Calculated properties

## BaAg2GeSe2S2 in No. 5
HSE06 with spin–orbit coupling results
σ/τ (undoped, best-conducting axis, 600 K): 1.3e-05 ×10¹⁸ per Ω m s
σ/τ (undoped, best-conducting axis, 900 K): 0.0016 ×10¹⁸ per Ω m s
undoped conductivity-to-relaxation-time ratio in the second most conductive principal direction at 600 K: 1.1e-05 ×10¹⁸ per Ω m s
undoped conductivity-to-relaxation-time ratio in the second most conductive principal direction at 900 K: 0.0014 ×10¹⁸ per Ω m s
σ3/τ (undoped, 600 K): 7.4e-06 ×10¹⁸ per Ω m s
σ3/τ (undoped, 900 K): 0.00095 ×10¹⁸ per Ω m s

## CaCu4Ga in P-6m2
r²SCAN results
unscreened plasma energy of the conduction electrons: 6.51 eV
minimum unscreened ħω_p over polarizations: 5.57 eV
first (lowest) plasmon energy: 12.65 eV
plasmonic figure of merit −ε′/ε″ at 633 nm: 1.5
solar absorptance of an opaque sample: 27 %
T_vis of a 10 nm film: 45 %

## CsLuMo2O8 in No. 164
HSE results
computed smallest direct gap: 5.58 eV
computed energy gap including spin-orbit interaction: 5.55 eV
computed direct band gap with SOC: 5.55 eV

## BiNbO2(SeO3)2 in No. 39
r2SCAN+rVV10 results
magnetization M: 0.0 Bohr magnetons per atom

## Sr3Sn2As4 in No. 15
r2SCAN+rVV10 results
elastic tensor component C44: 19.7 GPa
elastic tensor component C55: 20.2 GPa
elastic tensor component C66: 35.2 GPa
elastic tensor component C15: 3.6 GPa
elastic tensor component C25: -0.6 GPa
elastic tensor component C35: 2.5 GPa

## HfRhGa2 in No. 63
r²SCAN results
4p orbital population per Ga atom (occupied states): 2.3
EF-referenced center of mass of the occupied Ga 4p partial DOS: -3.46 eV

## Zr6Pt7Al16 in Fm-3m
r²SCAN results
4d-projected local density of states at the Fermi level per eV per zirconium atom: 0.71
5d-projected local density of states at the Fermi level per eV per platinum atom: 0.12
3p-projected local density of states at the Fermi level per eV per aluminum atom: 0.20

## Ti5Rh4Zn in No. 123
r²SCAN results
Drude plasma energy ħΩ_p: 4.55 eV
Fermi-surface rms average of vF: 3.26 ×10⁵ m/s
ρ0λ product: 8.18 ×10⁻¹⁶ Ω m²
minimum plasma frequency: 2.68 eV
largest principal plasma frequency: 5.24 eV
ρ0λ along the best axis: 6.26 ×10⁻¹⁶ Ω m²

## hafnium silicate in No. 141, P–B complex (P_Si–B_Si)
PBE0 results
pair binding energy for B_Si⁺ + P_Si⁺ ⇌ (B_Si–P_Si)²⁺ (energy released on pairing): -0.23 eV
pair binding energy for B_Si⁰ + P_Si⁺ ⇌ (B_Si–P_Si)⁺ (energy released on pairing): 0.05 eV
pair binding energy for B_Si⁻ + P_Si⁺ ⇌ (B_Si–P_Si)⁰ (energy released on pairing): 0.27 eV
pair binding energy for B_Si⁻ + P_Si⁻ ⇌ (B_Si–P_Si)²⁻ (energy released on pairing): -0.22 eV

## paramontroseite VO2 in Pnma
SOGGA11 results
DOS near EF (about ±0.4 eV): 0.583 states/eV per atom
spin polarization near EF: 79.01 %
maximum local spin moment: 0.982 μ_B

## Rb2LiNiF6 in No. 225
r²SCAN results
density: 4.405 g/cm^3
mean nearest-neighbor separation: 2.116 Å
unit cell dimension a: 8.085 Å
avg. NN distance at the Li site (6 neighbors): 2.144 Å

## Ca3CuGa3 in No. 12
r²SCAN results
spectral width of the hyperbolic regime: 0.00 eV
⟨ε2^inter⟩ (800–2500 nm): 30

## K2Cd(N3)4 in No. 12
r²SCAN results
Fröhlich coupling constant α for holes: 8.17
mean polar LO phonon energy: 29 meV

## Co5AuS8 in No. 216
r²SCAN results
total spin magnetic moment with spin-orbit coupling: 2.01 μB per formula unit

## cubic Laves phase TaCo2
r²SCAN results
shortest Co–Co distance: 2.39 Å
Ta–Co nearest-neighbor distance: 2.80 Å

## Zr4TiAlSi2N in C2/m
r²SCAN results
highest magnetic moment on any atom: 0.41 μ_B
spontaneous magnetization: 0.00 T
abs(P(EF)): 0.00 %
E(lowest non-FM order) − E(FM): -12 meV per magnetic atom

## La2Ni4GeP3 in P-4m2
r²SCAN results
maximum phonon energy: 38 meV

## Cr4SnGeN2 in No. 187
r²SCAN results
C_abs/V of a small sphere in water (400–700 nm): 12 μm²/μm³
C_abs/V of a small sphere in water (700–1350 nm): 4.3 μm²/μm³

## La2NiZn3Ga4 in P-4m2
r²SCAN results
absolute value of the nuclear quadrupole coupling constant of nickel: 2.56 MHz
highest pure quadrupole resonance frequency of nickel: 1.28 MHz

## strontium magnesium tungstate in No. 87, gap: HSE06, wavelength: 532, thickness: 500
r2SCAN with independent particles and HSE06's gap, where absorption reaches 1 per μm results
absorption onset (α = 1 μm⁻¹): 4.80 eV

## Na2PtRh2O6 in No. 12
r²SCAN results
formation enthalpy: -1.2 eV/atom

## EuYF5 in No. 15
r²SCAN results
Eu magnetic moment: 6.80 μ_B

## TmNiBi in F-43m
r²SCAN results
remark: signs depend on the cell's orientation
d14 coefficient: 4.0 pC/N

## Cs2H2Te in No. 15
r2SCAN+rVV10 results
E_above_hull: 0.0 meV atom⁻¹
cohesive energy of the solid: 2.52 eV/atom
density: 3.83 g/cm^3
E_form (SOC): -0.768 eV/atom

## Sn4GeSe6 in No. 9
r2SCAN+rVV10 shifted to the HSE06 gap results
refractive index at 589 nm for light polarized along a: 4.05
refractive index along the b axis at 589 nm: 3.56
RI (λ = 589 nm, ⊥ ab plane): 3.82

## Ho5Re2O12 in No. 12
r²SCAN results
Re–O nearest-neighbor distance: 1.95 Å
Ho–O nearest-neighbor distance: 2.18 Å

## Ca2BiScO6 in No. 14
r²SCAN results
density: 5.56 g/cm^3
cohesive energy of the solid: 5.44 eV/atom

## cubic pyrochlore cadmium pyroniobate(110) surface
band alignment in G0W0 (on r2SCAN's bands) results
remark: a learned potential puts a cut that couldn't be used 0.19 J/m² lower; the crystal distorts in a learned potential
surface G0W0 ionization potential: 8.59 eV

## Cu2MgSiSeS3 in No. 8, Cu monovacancy, Δμ at the growth limit of lowest defect ΔHf
r2SCAN with HSE06 band edges results
E_f(q = 0, EF = E_VBM): 1.27 eV
E_f(q = -1, EF = E_VBM): 1.44 eV

## BGGS in No. 15
r2SCAN+rVV10 results
CBM effective mass: 0.94 m₀

## Co3Pd in I4/mmm
r²SCAN results
formation enthalpy: 0.0 eV/atom

## CaSr on a-Al2O3
r2SCAN with HSE06 band edges results
remark: a learned potential made the glass; doubtful
barrier height ΦBp: 5.09 eV